We ran r2SCAN on Ti6Al7 in #166 and found that its energy above hull (E_hull) is 42 meV per atom, its cohesive energy (E_coh) is 4.50 eV/atom, its Fermi-level density of states is 0.52 per eV per atom, its γ_bare is 15.9 mJ/(mol K²) and its mass per unit volume is 3.79 g/cm³. We ran r2SCAN on Y2PtGa in #123 and found that its energy above hull (E_hull) is 92 meV per atom, its cohesive energy (E_coh) is 5.16 eV/atom, its Fermi-level density of states is 0.42 per eV per atom, its γ_bare is 4.00 mJ/(mol K²), its mass per unit volume is 8.35 g/cm³ and its formation energy E_f calculated with spin–orbit coupling (SOC) is -0.950 eV/atom. When the (110) surface of Cr8Co in #139 (11.9-Å-thick slab) is calculated with PBEsol+DMFT, the linear specific heat coefficient γ is 68.562 mJ/(mol K²). We ran r2SCAN+U+rVV10 on CoTa2F12 in #2 and found that its molar heat capacity at constant volume at 50 K is 76 J/(mol K), its molar heat capacity at constant volume at 100 K is 164 J/(mol K), its molar heat capacity at constant volume at 200 K is 258 J/(mol K), its molar heat capacity at constant volume at 298 K is 304 J/(mol K), its molar heat capacity at constant volume at 600 K is 352 J/(mol K) and its molar heat capacity at constant volume at 1000 K is 366 J/(mol K). We ran r2SCAN+rVV10 on Rb4LiNp3S8 in #166 and found that its energy above hull (E_hull) is 22 meV per atom, its cohesive energy (E_coh) is 4.53 eV/atom, its Fermi-level density of states is 0.27 per eV per atom, its γ_bare is 10.2 mJ/(mol K²), its mass per unit volume is 5.00 g/cm³ and its formation energy E_f calculated with spin–orbit coupling (SOC) is -1.753 eV/atom. We ran r2SCAN on Al2Se5 in #87 and found that its entropy at 298.15 K is 236.81 J/(mol K). We ran r2SCAN on Zr4N3S in #194 and found that its energy above hull (E_hull) is 63 meV per atom, its cohesive energy (E_coh) is 6.88 eV/atom, its Fermi-level density of states is 0.31 per eV per atom, its γ_bare is 5.92 mJ/(mol K²) and its mass per unit volume is 6.79 g/cm³. We ran r2SCAN on cadmium chromate (CdCrO4) in #63 and found that its molar heat capacity at constant volume at 50 K is 26.4 J/(mol K), its molar heat capacity at constant volume at 100 K is 56.4 J/(mol K), its molar heat capacity at constant volume at 200 K is 91.8 J/(mol K), its molar heat capacity at constant volume at 298 K is 110.4 J/(mol K), its molar heat capacity at constant volume at 600 K is 135.0 J/(mol K) and its molar heat capacity at constant volume at 1000 K is 144.0 J/(mol K).